Formula  Space group  Functional  Remark  Result
TaV  Cmmm  r2SCAN+rVV10  -  cell volume 64.00 Å³; number of formula units Z 2
Ca$_{6}$Si$_{2}$SO  C2/m  BEEF-vdW  -  cell volume 497.2 Å³; number of formula units Z 2; volume per atom 24.86 Å³
K$_{3}$Ta$_{2}$AsSe$_{11}$  Cc  BLYP  it relaxed far from the starting structure  cell volume (Z = 4) 2294 Å³
AgAuBr2Cl2  P-1  PET-MAD-S 1.6+D3(BJ) (machine-learned potential)  -  cell volume (12 atoms) 311.4 Å³
LaRuIrP2  I-4m2  DFT-PBEsol  -  cell volume 174.2 Å³; number of formula units Z 2
LuNiSi  I41md  DFT (r2SCAN)  -  cell volume (Z = 4) 204.4 Å³; volume per atom 17.04 Å³
K$_{3}$HgMn$_{2}$Cl$_{9}$  P-3m1  r2SCAN+U+rVV10  -  cell volume (Z = 1) 391.6 Å³
Sn$_{4}$SiS$_{4}$Se$_{6}$  P3m1  r2SCAN+D3(BJ)  -  cell volume 359.2 Å³; number of atoms in the cell 15
Ga2InN3  P-3m1  PET-MAD-S 1.6 (machine-learned potential)  -  cell volume 62.69 Å³; number of formula units Z 1
Zr$_{2}$TiMoSi$_{4}$  Pm  DFT-PBEsol  -  cell volume 125.8 Å³; number of formula units Z 1
LaIr2B2  Fddd  DFT (r2SCAN)  -  cell volume 613.2 Å³; number of atoms in the cell 40
Ti$_{4}$TaV$_{3}$Mn$_{2}$  Amm2  hybrid DFT (HSE06)  -  cell volume 290.5 Å³; number of formula units Z 2